First-principles data

Calculations on D03 Fe₃Ga with r²SCAN yield a net moment of 7.67 μB per formula unit. With r²SCAN, we obtain for Ca₂Pt₂SnSi (space group P2₁, #4) a total magnetic moment of 0.00 μB/formula unit. Calculations on monoclinic Li₂ZrO₃ with r²SCANh yield a total spin moment of 0.00 μB per formula unit. With r²SCAN+rVV10, we obtain for HBr phase III (space group Cmc21) a total spin moment of 0.00 μB/formula unit. With HSE06, we obtain for anti-Ruddlesden–Popper Ca₄As₂O (space group I4/mmm, #139) a net magnetic moment of 0.00 μB per formula unit. Calculations on Na₄WMo₃O₁₄ (space group P2₁, #4) with r²SCAN+rVV10 yield a magnetic moment per formula unit of 0.00 μB. With r²SCAN+D4, we obtain for CuI (space group P4/nmm, #129) a total magnetic moment of 0.00 μB/formula unit. With r²SCAN+U, we obtain for Ac₄NiPdO₈ (space group Cmmm, #65) a magnetic moment per formula unit of 0.00 μB.